Computed values

MoSeTe in P63mc, atomically thin sheet, 3 layers / PET-OMAD-S+D3(BJ) (machine-learned potential) / energy of cleavage 1.1 J m-2
Au2K2S3 in Cmcm / r2SCAN+rVV10 / density 5.14 g/cm^3 / crystal binding energy relative to isolated atoms 3.39 eV/atom
CoEu2O4 in I4/mmm / r2SCAN+rVV10 / atomic volume 12 Å³/atom
double perovskite TiCoDy2O6, bands: r2scan / r²SCAN / bandwidth W of the frontier d manifold 2.51 eV / maximum hopping amplitude t_max of the frontier d bands 0.092 eV / frontier d-level spread 1.91 eV